Simulation summary

crystal; space group; method; result
Zn2Be8Se7S3 (301); P1; r2SCAN+rVV10; surface energy 0.6 J/m²
Sr2YbAsCl3; P4/mmm; r²SCAN; r2SCAN gap without the coupling 0.38 eV